AlHf₆N [R3̄, rhombohedral], (112̄0) surface, thickness t = 12.4 Å by r2SCAN => surface energy σ 2.18 J m-2
Al2GeS [I-42d], -1.5% biaxial strain in the (110) plane, other dimensions held by r2SCAN => wavenumber of the lowest-lying optical phonon at the Brillouin zone centre (negative if imaginary) 99.62 cm^-1
Ti₂AsSe₂ [R3̄m, rhombohedral] by r²SCAN+rVV10 => reflectance (λ = 450 nm) 41 %, reflectance (λ = 550 nm) 37 %, reflectance (λ = 633 nm) 36 %, reflectance (λ = 650 nm) 37 %
In₃Ca₄Si [Pmm2, orthorhombic] by r2SCAN => ρλ along the worst axis 87.3 ×10⁻¹⁶ Ω m²
Th3P4-type La₃Te₄ by HSE06 => calculated electronic band gap 0.00 eV
Pt₂FeSb [I4/mmm, tetragonal] by HSE06 (remark: doubtful: it relaxed to a cell whose proportions differ from the given one's by over 8%) => calculated electronic band gap 0.00 eV
cubic InP(110)/ferroelectric orthorhombic ZrO₂(110) by r²SCAN+rVV10 => work of separation (WoS) 0.83 J m-2, shortest nearest-neighbor distance across the interface 2.19 Å, interface dipole (ID) 1.22 eV
Nb₂Ta₃C₅ [Immm, orthorhombic], +2.25% (010) biaxial strain, out-of-plane dimension fixed by PET-OMat-S (machine-learned potential) => elastic strain energy 25.15 meV/atom, mean in-plane stress σ_∥ (positive = tensile) 14.93 GPa
CuTb₂KS₄ [Cmcm, orthorhombic] by r2SCAN => elastic tensor component C44 26.9 GPa, elastic tensor component C55 32.6 GPa, elastic tensor component C66 44.9 GPa
AlGaIr₂ [Fm3̄m, cubic] by r²SCAN+rVV10 => net spin moment 0.00 μB/atom
hexagonal gallium(II) telluride, temperature: 300 K by r²SCAN+rVV10 => median velocity of phonons carrying heat along the best-conducting direction 1.5 km s⁻¹, median relaxation time of heat-carrying phonons along the highest-κ direction 53 ps
Ti2TaGaC2 [P63/mmc] by r2SCAN => 3d orbital population per Ti atom (occupied states) 2.8, band center ε_3d − E_F of occupied Ti states -2.73 eV, 5d orbital population per Ta atom (occupied states) 3.8, 4s orbital population per Ga atom (occupied states) 1.2, band center ε_4s − E_F of occupied Ga states -6.05 eV, 4p orbital population per Ga atom (occupied states) 2.3
monoclinic silicon arsenide [C2/m, monoclinic] by r²SCAN with spin–orbit coupling (remark: The undoped crystal's own electrons and holes change the coefficient by 10 μV/K or more up to 10¹⁸ per cm³ at 900 K, and the second set's often at heavier doping and lower temperature too. Those values hang on the gap, and on giving electrons and holes the same relaxation time. r2SCAN usually makes a gap too narrow. HSE06 gives these bands a gap of 1.52 eV) => ratio of electrical conductivity to relaxation time along the highest-conductivity axis at 600 K without doping 0.00013 ×10¹⁸ per Ω m s, ratio of electrical conductivity to relaxation time along the highest-conductivity axis at 900 K without doping 0.011 ×10¹⁸ per Ω m s, undoped electrical conductivity over relaxation time along the second principal axis at 600 K 9.9e-05 ×10¹⁸ per Ω m s, undoped electrical conductivity over relaxation time along the second principal axis at 900 K 0.0095 ×10¹⁸ per Ω m s, undoped σ/τ along the least conducting axis at 600 K 7.3e-05 ×10¹⁸ per Ω m s, undoped σ/τ along the least conducting axis at 900 K 0.0052 ×10¹⁸ per Ω m s
Co₄YP₂ [P4₂/mnm, tetragonal] by r²SCAN with spin–orbit coupling => magnetic anisotropy energy density 0.46 MJ/m³, E_MCA 0.064 meV per magnetic atom, magnetic anisotropy field H_K 1.6 T, magnetic hardness parameter 1.05, upper limit of the energy product 103 kJ/m³, spin magnetization 0.72 T
CaZr4(PO4)6 [R-3], (0001) surface, ending in Zr over 3 O by r2SCAN => surface energy σ 0.92 J m-2
As₂TeO₈ [C2/m, monoclinic] by HSE06 => calculated electronic band gap 2.57 eV